Calculated properties

Co3FePdNi3 in P4mm was studied in PBEsol+DMFT, where its largest lasting moment of a d shell in the paramagnet equals 2.428 μB and its largest instantaneous moment of a d shell equals 2.706 μB. Within PBEsol+DMFT, Pt8CoAuZn6 in Cmmm is found to have a largest lasting moment of a d shell in the paramagnet of 1.911 μB and a largest instantaneous moment of a d shell of 2.005 μB. Aluminum incorporated on the tin sublattice (Al_Sn) (next to 4 Hf, 4 Nb and 1 Zr) in HfZrNb2Sn2 in I4mm (substituted fraction x = 1/10) was studied in PBEsol+DMFT, where its largest lasting moment of a d shell in the paramagnet equals 0.108 μB and its largest instantaneous moment of a d shell equals 1.730 μB. Nb5Fe in P4/mmm was studied in PBEsol+DMFT, where its largest lasting moment of a d shell in the paramagnet equals 0.640 μB, its largest instantaneous moment of a d shell equals 1.936 μB and its mass enhancement of the quasiparticles equals 1.369. Within PBEsol+DMFT, Y5NiS4 in I4/m is found to have a largest lasting moment of a d shell in the paramagnet of 0.037 μB, a largest instantaneous moment of a d shell of 0.991 μB and a mass enhancement of the quasiparticles of 1.022. MnCoSi in I4mm was studied in PBEsol+DMFT, where its largest lasting moment of a d shell in the paramagnet equals 1.820 μB and its largest instantaneous moment of a d shell equals 2.535 μB. A (100) slab of Ni3Fe in P4/nmm (film 3.7 angstroms in thickness) was studied in PBEsol+DMFT, where its largest lasting moment of a d shell in the paramagnet equals 2.597 μB and its largest instantaneous moment of a d shell equals 2.809 μB. CuV2O6 in P-1 (-1.6% biaxial strain in the (001) plane) was studied in PBEsol+DMFT, where its largest lasting moment of a d shell in the paramagnet equals 0.805 μB and its largest instantaneous moment of a d shell equals 0.934 μB. CaAg2CuF8 in I-4 was studied in PBEsol+DMFT, where its largest lasting moment of a d shell in the paramagnet equals 0.979 μB and its largest instantaneous moment of a d shell equals 0.995 μB. Gallium incorporated on the iron sublattice (Ga_Fe) in TiMnFe2Ir2Al2 in P-4m2 (substituted fraction x = 1/8) was studied in PBEsol+DMFT, where its largest lasting moment of a d shell in the paramagnet equals 3.144 μB and its largest instantaneous moment of a d shell equals 3.390 μB. WMoSe4 in Cmm2 was studied in PBEsol+DMFT, where its largest lasting moment of a d shell in the paramagnet equals 0.049 μB and its largest instantaneous moment of a d shell equals 1.750 μB. ilmenite-type MnNiO3 in R-3 (-2% biaxial strain in the (0001) plane) was studied in PBEsol+DMFT, where its largest lasting moment of a d shell in the paramagnet equals 2.920 μB and its largest instantaneous moment of a d shell equals 3.109 μB. Within PBEsol+DMFT, CaRh2GaSi in I4mm is found to have a largest lasting moment of a d shell in the paramagnet of 0.008 μB, a largest instantaneous moment of a d shell of 1.137 μB and a mass enhancement of the quasiparticles of 1.042. AgMn2GaSe4 in I-42m was studied in PBEsol+DMFT (remark: not the ground state), where its largest lasting moment of a d shell in the paramagnet equals 4.805 μB and its largest instantaneous moment of a d shell equals 4.826 μB. Within PBEsol+DMFT, MoCd12 in Im-3 is found to have a largest lasting moment of a d shell in the paramagnet of 0.488 μB, a largest instantaneous moment of a d shell of 1.927 μB and a mass enhancement of the quasiparticles of 1.169. Within PBEsol+DMFT, Mo8Co in I4/mmm is found to have a largest lasting moment of a d shell in the paramagnet of 1.209 μB and a largest instantaneous moment of a d shell of 1.762 μB. Within PBEsol+DMFT, ScTi5Zn7 in R3m is found to have a largest lasting moment of a d shell in the paramagnet of 0.789 μB, a largest instantaneous moment of a d shell of 1.869 μB and a mass enhancement of the quasiparticles of 1.456. Within PBEsol+DMFT, CaNiSnGe2 in Fmm2 is found to have a largest lasting moment of a d shell in the paramagnet of 0.035 μB, a largest instantaneous moment of a d shell of 0.956 μB and a mass enhancement of the quasiparticles of 1.066. MnMo7 in P4/mmm was studied in PBEsol+DMFT, where its largest lasting moment of a d shell in the paramagnet equals 1.457 μB, its largest instantaneous moment of a d shell equals 2.463 μB and its mass enhancement of the quasiparticles equals 1.790. Silver incorporated on the chromium sublattice (Ag_Cr) in L12 CrPt3 in Pm-3m (substituted fraction x = 1/8) was studied in PBEsol+DMFT, where its largest lasting moment of a d shell in the paramagnet equals 3.616 μB and its largest instantaneous moment of a d shell equals 3.839 μB. NbW2 in Cmmm was studied in PBEsol+DMFT, where its largest lasting moment of a d shell in the paramagnet equals 0.034 μB, its largest instantaneous moment of a d shell equals 1.703 μB and its mass enhancement of the quasiparticles equals 1.027. Within PBEsol+DMFT, TiPtSi in F-43m ((001) plane strained biaxially by +1%) is found to have a largest lasting moment of a d shell in the paramagnet of 0.019 μB and a largest instantaneous moment of a d shell of 1.574 μB. Within PBEsol+DMFT, vanadium incorporated on the tungsten sublattice in tungsten diphosphide (WP2) in C2/m (dopant: V, 8.33%) is found to have a largest lasting moment of a d shell in the paramagnet of 0.253 μB and a largest instantaneous moment of a d shell of 1.810 μB. A15 Nb3Pt in Pm-3n was studied in PBEsol+DMFT, where its largest lasting moment of a d shell in the paramagnet equals 0.136 μB and its largest instantaneous moment of a d shell equals 1.737 μB.